GGA-PBEsol predicts that ordered La₂Se₁.₅S₁.₅ in No. 2 (2 + 2 superlattice) has a mean S–neighbor distance (4 nearest neighbors) of 2.931 Å.